{"formula": "BaSF", "sg": "C2/m, No. 12", "xc": "PBEsol", "cell volume [Å³]": 262.6, "number of atoms in the cell": 12}
{"formula": "TaNbC2", "sg": "P3m1, No. 156", "xc": "PBEsol", "conventional cell volume (12 atoms) [Å³]": 131.8}
{"formula": "Sn3Se4", "sg": "C2/m, No. 12", "xc": "r²SCAN+rVV10", "remark": "doubtful", "cell volume V (14 atoms) [Å³]": 370.2, "volume per atom [Å³]": 26.44}
{"formula": "Hf3CoNi2", "sg": "P4/mmm", "xc": "r2SCAN", "cell volume (Z = 1) [Å³]": 94.86}
{"formula": "CdZnTe2", "sg": "Pmm2, No. 25", "xc": "PET-OMat-S (machine-learned potential)", "cell volume [Å³]": 393.9, "number of atoms in the cell": 12, "volume per atom [Å³]": 32.83}
{"formula": "Mg10Mn2V3O15", "sg": "Cm, No. 8", "xc": "r²SCAN+U", "unit-cell volume [Å³]": 580.8, "number of atoms in the cell": 60}
{"formula": "K3Mg2Br7", "sg": "Cmmm, No. 65", "xc": "r²SCAN+rVV10", "conventional cell volume [Å³]": 728.9, "number of atoms in the cell": 24, "volume per atom [Å³]": 30.37}
{"formula": "La6ZnSb2", "sg": "P-62m, No. 189", "xc": "r²SCAN+rVV10", "cell volume V (9 atoms) [Å³]": 292.5, "volume per atom [Å³]": 32.50}
{"formula": "Cd7S2Se2Te3", "sg": "R-3m, No. 166", "xc": "r2SCAN", "volume of the unit cell (hexagonal axes, 42 atoms) [Å³]": 1026, "volume per atom [Å³]": 24.43}
{"formula": "VMnAl2", "sg": "Imm2, No. 44", "xc": "HISS", "volume of the unit cell (Z = 2) [Å³]": 99.62}
{"formula": "BaTi2HfO6", "sg": "I-42m", "xc": "PBEsol", "unit-cell volume (Z = 2) [Å³]": 235.7}
{"formula": "Ca4Te3Se", "sg": "Pm-3m, No. 221", "xc": "PBEsol", "unit cell volume (8 atoms) [Å³]": 239.1}